With DFT (r2SCAN), we obtain for amorphous La50Pb19Hf17Bi14 oxide (remark: a learned potential made the glass) a static dielectric constant of 23.6.
Calculations on amorphous Hf58Al42 oxynitride with 43% N with DFT (r2SCAN) (remark: a learned potential made the glass) yield a static dielectric constant of 18.228.
Calculations on amorphous Ga64In36 oxide with DFT (r2SCAN) (remark: a learned potential made the glass) yield a static dielectric constant of 13.0.
Calculations on a-TaGaTiOx (Ta:Ga:Ti = 38:37:25) with DFT (r2SCAN) (remark: a learned potential made the glass) yield a static dielectric constant of 16.045.
Calculations on a-TaTeOx (Ta:Te = 48:52) with DFT (r2SCAN) (remark: a learned potential made the glass) yield a static dielectric constant of 23.402.
Calculations on a-SiMgAlOx (Si:Mg:Al = 59:36:5) with DFT (r2SCAN) (remark: a learned potential made the glass) yield a static dielectric constant of 6.195.
Calculations on a-SiYAlOx (Si:Y:Al = 53:30:17) with DFT (r2SCAN) (remark: a learned potential made the glass) yield a static dielectric constant of 7.88.
With DFT (r2SCAN), we obtain for a-Ge–As–Se (13 at.% Ge, 47 at.% As and 40 at.% Se) (remark: a learned potential made the glass) a static dielectric constant of 11.927.